First-principles data

At the DFT-r2SCAN level, Ba$_{2}$Pd$_{3}$Ga$_{4}$Sn in P$\bar{4}$m2 shows a unit cell volume of 222.6 Å³ and a number of formula units Z of 1.
At the DFT-r2SCAN level, EuPd$_{3}$Al$_{2}$ in P6/mmm shows a unit cell volume (6 atoms) of 108.5 Å³.
According to DFT-r2SCAN, La$_{2}$CuP$_{2}$O in C2/m has a unit cell volume of 482.7 Å³ and a number of formula units Z of 4.
At the DFT-PBEsol level, Sc6RuCo in I4/mmm shows a unit cell volume (Z = 2) of 316.7 Å³.
According to PET-OMat-S+D3(BJ) (machine-learned potential), ordered Bi$_{2}$Se$_{0.5}$Te$_{2.5}$ in P2/m has a unit cell volume (10 atoms) of 327.7 Å³.
According to DFT-r2SCAN, PtRhCuAl in P4$_{2}$/mmc has a unit cell volume (8 atoms) of 106.4 Å³.
At the r²SCAN+rVV10 level, BaSn2Cl6 in P-31m shows a unit cell volume (Z = 1) of 297.8 Å³.
At the DFT-PBEsol level, MnAu$_{3}$ in I4/mmm shows a unit cell volume of 130.4 Å³ and a number of atoms in the cell of 8.
At the SevenNet-l3i5 (machine-learned potential) level, YGaSi in P-62m shows a unit cell volume of 180.9 Å³ and a number of atoms in the cell of 9.
At the rSCAN level, TiO$_{2}$ (titanium dioxide) in P6$_{2}$22 shows a unit cell volume (9 atoms) of 177.0 Å³ and a volume per atom of 19.67 Å³.
At the optB86b-vdW level, CaAgBr$_{3}$ in R$\bar{3}$m shows a unit cell volume (hexagonal axes, 30 atoms) of 906.6 Å³ and a volume per atom of 30.22 Å³.
According to DFT-r2SCAN, In6Ag2Ga in P-3m1 has a unit cell volume (Z = 1) of 216.5 Å³ and a volume per atom of 24.05 Å³.
According to DFT-HSE06, Mn2FeSi3 in Cmmm has a unit cell volume of 166.5 Å³, a number of atoms in the cell of 12 and a volume per atom of 13.87 Å³.
At the DFT-r2SCAN level, Ca2PoTe in P4/mmm shows a unit cell volume of 135.2 Å³ and a number of atoms in the cell of 4.
At the DFT-HSE06 level, Li4BeO2(O2) in Cmcm shows a unit cell volume of 295.6 Å³ and a number of atoms in the cell of 36.
According to DFT (LDA), Cs$_{3}$AuGe$_{4}$ in Pmmn has a unit cell volume of 532.7 Å³ and a number of atoms in the cell of 16.
According to PET-MAD-S 1.6+D3(BJ) (machine-learned potential), In$_{4}$PAs$_{3}$ in Pmn2$_{1}$ has a unit cell volume of 436.8 Å³, a number of formula units Z of 2 and a volume per atom of 27.30 Å³.
At the PET-OMat-S (machine-learned potential) level, PbCrO$_{2}$ in P4/mmm shows a unit cell volume of 59.96 Å³, a number of formula units Z of 1 and a volume per atom of 14.99 Å³.
According to PET-OMat-S (machine-learned potential), Pb$_{2}$Si$_{4}$CGe$_{5}$ in P3m1 has a unit cell volume (12 atoms) of 273.9 Å³ and a volume per atom of 22.83 Å³.
According to DFT-r2SCAN, Rb$_{2}$CuF$_{5}$ in P4/mmm has a unit cell volume (Z = 1) of 146.4 Å³.
At the PBE0 level, BaO$_{6}$Br$_{2}$ in C2/c shows a unit cell volume of 675.2 Å³ and a number of formula units Z of 4.
According to rev-vdW-DF2, HfTaSnSe$_{6}$ in Cm has a unit cell volume (18 atoms) of 444.0 Å³.
According to r²SCAN+rVV10, ReClF$_{4}$ in Cm has a unit cell volume (12 atoms) of 197.3 Å³.
According to DFT-PBEsol, BaVBiO$_{6}$ in P312 has a unit cell volume of 139.3 Å³, a number of formula units Z of 1 and a volume per atom of 15.48 Å³.